Calculated properties

r2SCAN+rVV10 gives amorphous Pb–Bi–Te–O (21.3 at.% Pb, 12.8 at.% Bi, 8.5 at.% Te and 57.4 at.% O) (remark: a learned potential made the glass) a phonon entropy at room temperature of 3.84 k_B per atom and an energy of zero-point motion of 47.0 meV/atom.
r²SCAN gives orthorhombic Eu2 La1 Pb3 Pd1 Pt2 [Amm2, orthorhombic] a hull distance of 0.0 meV/atom, a crystal binding energy relative to isolated atoms of 4.45 eV/atom, a DOS(EF) of 0.87 per eV per atom, a band value of the electronic specific heat coefficient of 18.45 mJ/(mol K²), a mass per unit volume of 11.71 g/cm^3 and a SOC-corrected formation energy of -0.860 eV/atom.
r²SCAN gives trigonal O1 Ti3 [P-31c, trigonal] a heat capacity at 50 K and constant volume of 7.2 J/(mol K), a heat capacity at 100 K and constant volume of 33.6 J/(mol K), a heat capacity at 200 K and constant volume of 69.2 J/(mol K), a heat capacity at 298 K and constant volume of 83.6 J/(mol K), a heat capacity at 600 K and constant volume of 95.2 J/(mol K) and a heat capacity at 1000 K and constant volume of 98.0 J/(mol K).
r²SCAN predicts that orthorhombic Ag3 In1 Y2 [Fmmm, orthorhombic] has a hull distance of 58 meV/atom, a crystal binding energy relative to isolated atoms of 3.56 eV/atom, a DOS(EF) of 0.61 per eV per atom, a band value of the electronic specific heat coefficient of 8.58 mJ/(mol K²) and a mass per unit volume of 7.54 g/cm^3.
PBEsol+DMFT predicts that SrFeSn3 [Fmm2] has a coefficient of the T-linear term in the electronic heat capacity of 21.140 mJ/(mol K²).
r²SCAN gives tetragonal Co3 Cu1 Ni12 [P4/mmm, tetragonal] a hull distance of 26 meV/atom, a crystal binding energy relative to isolated atoms of 4.60 eV/atom, a DOS(EF) of 0.90 per eV per atom, a band value of the electronic specific heat coefficient of 33.8 mJ/(mol K²) and a mass per unit volume of 9.22 g/cm^3.
r2SCAN+rVV10 gives amorphous Sb33Se67 a phonon entropy at room temperature of 5.42 k_B per atom and an energy of zero-point motion of 21.8 meV/atom.
a learned potential, harmonic, at constant volume, without any electrons' part, on a structure that the potential relaxed and DFT didn't predicts that tetragonal C4 Sc3 [P4/m, tetragonal] has a harmonic heat capacity at 298 K by a learned potential of 124.6 J/(mol K).
r²SCAN predicts that tetragonal Ba1 O1 Sn1 Sr2 [P4/mmm, tetragonal] has an average linear CTE at room temperature of 15.53 10⁻⁶/K, a Grüneisen parameter at room temperature of 1.562, a heat capacity at constant pressure (300 K) of 122.20 J/(mol K) and a third-law entropy at 298.15 K of 209.25 J/(mol K).
r²SCAN predicts that tetragonal Hf2 O6 Ti1 [P42/mnm, tetragonal] has a vibrational entropy at 50 K of 12.6 J/(mol K), a vibrational entropy at 100 K of 43.2 J/(mol K), a vibrational entropy at 200 K of 113.4 J/(mol K), a vibrational entropy at 298 K of 174.6 J/(mol K), a vibrational entropy at 600 K of 309.6 J/(mol K) and a vibrational entropy at 1000 K of 418.5 J/(mol K).
r2SCAN+rVV10 predicts that HgH [Fddd] has a hull distance of 91 meV/atom, a crystal binding energy relative to isolated atoms of 1.45 eV/atom, a DOS(EF) of 0.07 per eV per atom, a band value of the electronic specific heat coefficient of 0.20 ×10⁻⁴ k_B/K per atom, a mass per unit volume of 8.28 g/cm^3 and a SOC-corrected formation energy of 0.113 eV/atom.
GGA-PBEsol gives orthorhombic Ge1 Si4 Sn1 [Imm2, orthorhombic] a lowest ω_opt(Γ) (< 0 if imaginary) of 73.30 cm-1, an average linear CTE at room temperature of 2.981 10⁻⁶/K, a Grüneisen parameter at room temperature of 0.440, a heat capacity at constant pressure (300 K) of 128.46 J/(mol K) and a third-law entropy at 298.15 K of 155.88 J/(mol K).
PBEsol+DMFT gives orthorhombic Cr1 Mo1 Ni12 Pt2 [Cmmm, orthorhombic] (shear strain of +4.5% between the [001] and [010] directions) a coefficient of the T-linear term in the electronic heat capacity of 100.21 mJ/(mol K²).
PET-OMAD-S (machine-learned potential) gives tetragonal Ga2 Mg1 N4 Sn1 [I-42m, tetragonal] a lowest ω_opt(Γ) (< 0 if imaginary) of 166.6 cm-1, an average linear CTE at room temperature of 4.099 10⁻⁶/K, a Grüneisen parameter at room temperature of 0.773, a heat capacity at constant pressure (300 K) of 146.48 J/(mol K) and a third-law entropy at 298.15 K of 139.84 J/(mol K).
PBEsol+DMFT gives tetragonal Ga3 La1 Ni1 [I4mm, tetragonal] (under uniaxial strain of +0.75% in the [001] direction) a coefficient of the T-linear term in the electronic heat capacity of 5.750 mJ/(mol K²).
r²SCAN predicts that monoclinic Bi1 Fe2 Pd8 [C2/m, monoclinic] has a hull distance of 20 meV/atom, a crystal binding energy relative to isolated atoms of 4.21 eV/atom, a DOS(EF) of 0.53 per eV per atom, a band value of the electronic specific heat coefficient of 13.8 mJ/(mol K²), a mass per unit volume of 11.45 g/cm^3 and a SOC-corrected formation energy of -0.149 eV/atom.